Calculated properties

compound  system  theory  remark  result
As in place of Si at the interface of Ag(111) on Si(111)  1.95×10¹⁴ per cm²  HSE06 hybrid DFT  an idealized interface; the same calculation in r2SCAN failed its lab check  energy difference ΔE for Si-site substitution in bulk-like Si, measured from the main interface site 1.08 eV; solute energy relative to the main interface site (Si site, third atomic layer on the Si side) 0.47 eV; E(Si site, 1st atomic layer of Si) − E(main interface site) 0.00 eV
interstitial oxygen impurity at the film-substrate interface of Si0.5Ge0.5 on Si(001)  1.69 × 10¹⁴ atoms per square centimeter  HSE06 hybrid DFT  the alloy is an ordered stand-in  E_rel of an interstitial in bulk Si vs. the main interface site 0.09 eV; energy change on moving from the main interface site to an interstitial site in the interface 0.00 eV; E(interstitial in Si0.5Ge0.5 bulk) − E(main interface site) -0.03 eV
interfacial phosphorus impurity on silicon lattice sites, ScSi(010) on Si(001)  1.69 × 10¹⁴ atoms per square centimeter  HSE06 hybrid DFT  a lone dopant may differ; an idealized interface; the same calculation in r2SCAN failed its lab check  energy difference ΔE for Si-site substitution in bulk-like Si, measured from the main interface site 1.69 eV; solute energy relative to the main interface site (Si site, third atomic layer on the Si side) 1.66 eV; E(Si site, 1st atomic layer of Si) − E(main interface site) 0.00 eV; energy for Si-site substitution in the ScSi interior with respect to the main interfacial site 0.44 eV